Calculated properties

Compound & Symmetry & Case & Theory & Calculated minimum vertical band gap [eV] \\
\hline
GaK$_{4}$Br$_{5}$ & I4, no. 79 & (001) biaxial strain, ε$_{∥}$ = +3%, ε$_{⊥}$ = 0 & MN12-SX & 4.258 \\